[ensemble Monte Carlo (on r2SCAN's valleys corrected by HSE06)] Be6As2Se3 (#119), bands: hse06, direction: fastest, kelvin: 300, field: 100, length: 50: longitudinal electron mobility (∥ E, Monte Carlo) = 570 cm² V⁻¹ s⁻¹
[DD-r2SCANH] C6H4Br2O2S (#7), (001) in-plane biaxial strain of +2%, no out-of-plane cell relaxation: computed VBM–CBM gap = 5.68 eV
[r2SCAN meta-GGA] RhPdNi2Ge2 (#99): atomic volume = 13.2 Å3/atom
[r2SCAN meta-GGA] Mg3WN4 (#31), (010) slab, outermost layer Mg2N2, subsurface MgWN, from the bulk band edges: valence band maximum below the vacuum level = 5.15 eV